Calculated properties

[r²SCAN+rVV10] La4BiSb2Te (P2/m, No. 10): occupied Bi 6p band centre relative to EF = -2.14 eV, Sb 5s orbital occupancy per atom = 1.5, occupied Sb 5s band centre relative to EF = -9.15 eV, Sb 5p orbital occupancy per atom = 3.7, occupied Sb 5p band centre relative to EF = -2.33 eV, Te 5s orbital occupancy per atom = 1.6
[r²SCAN+rVV10 shifted to the HSE06 gap] InGa4S7 (Pmn2_1, No. 31): refractive index in the long-wavelength limit = 2.45, high-frequency relative permittivity = 5.99, optical constant n at 589 nm = 2.59, optical birefringence (λ → ∞) = 0.045, birefringence at 589 nm = 0.085, absorption threshold for vertical transitions at α = 1 μm⁻¹ = 1.35 eV
[HSE06 with spin–orbit coupling] GaN/In0.1875Al0.1875Ga0.625N on GaN(0001) (remark: this method failed a lab check: barrier for holes): Ev(first layer) - Ev(second layer) = -0.049 eV
[r²SCAN+rVV10] RbAcTiS4 (P2_1/m, No. 11): heat of formation = -1.94 eV/atom
[DFT (r2SCAN)] PrRu4B4 (I41/acd): bulk elastic modulus = 249 GPa
[DFT (r2SCAN)] PtAuGa2 (C2/m, No. 12): average QTAIM charge of Pt = -0.91 e, average QTAIM charge of Au = -0.60 e, average QTAIM charge of Ga = 0.75 e
[DFT (r2SCAN)] RhP (Pnma, No. 62): worst-axis ρ0λ = 30.7 ×10⁻¹⁶ Ω m²
[r²SCAN with hybrid band edges] Y0.9Ga0.1O1.5 gate dielectric on 4H-SiC (remark: a learned potential made the glass; this method failed a lab check: barrier for electrons): Ec(insulator) - Ec(semiconductor) = -0.13 eV